[HSE] InGa7O12 [P-1], F on O's site, site 2i at 0.06 0.27 0.04: transition level above valence band (+1/0) = 3.91 eV, transition level below conduction band (+1/0) = 0.03 eV
[r2SCAN with HSE06 band edges] 4H-Ge [P6_3/mmc], In_Ge, 4f position, fractional coordinates 1/3, 2/3, 0.16: transition level above valence band (0/-1) = 0.02 eV, transition level below conduction band (0/-1) = 0.55 eV [experiment: Ge (Fd-3m): defect level above the valence band 0.0112 eV (for In, acceptor, ionization energy); Ge (diamond, Fd-3m): defect level above the valence band 0.0112 eV (for In, acceptor, substitutional)]
[r2SCAN+rVV10 with HSE06 band edges] O'-form P2O5, H_i: transition level above valence band (+1/-1) = 4.35 eV, transition level below conduction band (+1/-1) = 3.08 eV
[r²SCAN] beta-Ga2O3 [C2/m], Ca on Ga's site next to Sn on Ga's site: transition level above valence band (+1/0) = -0.09 eV